Simulation summary

F-43m SiGe(110) on Pm-3m KZnF3(110) / r²SCAN+rVV10 with HSE06 band edges / band offset VBM(SiGe) − VBM(KZnF3) 4.43 eV / band offset CBM(SiGe) − CBM(KZnF3) -0.939 eV
cubic FeS2(100)/cubic ZnS(100) / r²SCAN+rVV10 with HSE06 band edges / band offset VBM(FeS2) − VBM(ZnS) 0.10 eV / band offset CBM(FeS2) − CBM(ZnS) -1.07 eV
tetragonal AlInP2(001) [zincblende (100)]/TiO2(100) (P42/mnm) / r²SCAN+rVV10 with HSE06 band edges / band offset VBM(AlInP2) − VBM(TiO2) 2.32 eV / band offset CBM(AlInP2) − CBM(TiO2) 1.13 eV
cubic CdTe(110)/cubic InSb(110) / r²SCAN+rVV10 with HSE06 band edges / band offset VBM(CdTe) − VBM(InSb) -0.74 eV [lab value: the interface of InSb with CdTe: valence band offset = 0.87 eV (in size, (100) face, room temperature deposit, not ordered, abrupt interface, soft X-ray photoemission)]